Cs3F5Sn [No. 6] by r2SCAN -> total magnetic moment 0.00 μB per formula unit
CaCuGa [Pnma] by PBEsol -> net magnetic moment 0.00 μB per formula unit
Ga2InNO3 [No. 9] by HSE06 -> magnetic moment 0.00 μB per formula unit
CN2Ti8 [No. 12] by r2SCAN -> magnetic moment 0.00 μB/formula unit